According to DFT-r2SCAN, intermetallic In3Ga7Sn2 (P2/m) has a Re εr at 633 nm wavelength of -35 and an imaginary permittivity ε″ at 633 nm of 24. At the DFT-r2SCAN level, Rh2CuSn4 (R-3m) shows a Re εr at 633 nm wavelength of -2.9 and an imaginary permittivity ε″ at 633 nm of 17. At the DFT-r2SCAN level, intermetallic BaAu3 (Pmmm) shows a Re εr at 633 nm wavelength of -2.0 and an imaginary permittivity ε″ at 633 nm of 15. At the DFT-r2SCAN level, intermetallic Sc6FeSn2 (P-62m) shows a Re εr at 633 nm wavelength of 2.0 and an imaginary permittivity ε″ at 633 nm of 14. At the r²SCAN+rVV10 level, Ba2Cu (I4/mmm) shows a Re εr at 633 nm wavelength of -3.4 and an imaginary permittivity ε″ at 633 nm of 6.4. At the DFT-r2SCAN level, Ca2Au2AsP (P-6m2) shows a Re εr at 633 nm wavelength of 19 and an imaginary permittivity ε″ at 633 nm of 17. According to DFT-r2SCAN, intermetallic Mg7Rh2In2 (Immm) has a Re εr at 633 nm wavelength of -5.0 and an imaginary permittivity ε″ at 633 nm of 19. According to DFT-r2SCAN, Zr4MnIr3 (I4/mmm) has a Re εr at 633 nm wavelength of -5.2 and an imaginary permittivity ε″ at 633 nm of 19.